Calculated properties

## orthorhombic MgPd₃Au₄ intermetallic [C222, no. 21]
r2SCAN results
formation energy from the elements: -0.31 eV/atom

## orthorhombic YNiB₂ (yttrium nickel boride) [Amm2, no. 38]
PBEsol results
formation energy from the elements: -0.34 eV/atom